Simulation summary

At the r2SCAN level, AlPO4 [#3] shows a volume of the conventional unit cell (18 atoms) of 255.4 Å³ and a volume per atom of 14.19 Å³.
At the rev-vdW-DF2 level, Ru2ZrGe [#123] shows a volume of the conventional unit cell (4 atoms) of 61.79 Å³.
According to r2SCAN, CdZnS2 [#156] has a unit-cell volume of 358.4 Å³ and a number of formula units Z of 4.
At the PBE level, Mn3Co5C2 [#127] shows a volume of the conventional unit cell of 203.6 Å³ and a number of formula units Z of 2.
According to LDA, Zn5S4Te [#119] has a unit cell volume of 401.9 Å³ and a number of formula units Z of 2.
According to r2SCAN, VWNbRu [#216] has a volume of the unit cell (Z = 4) of 241.4 Å³.
According to PBE, In3Sc2N5 [#166] has a unit cell volume (hexagonal axes) of 373.0 Å³ and a number of formula units Z of 3.
According to r2SCAN, Ho5Tl3 [#140] has a unit cell volume of 889.6 Å³ and a number of formula units Z of 4.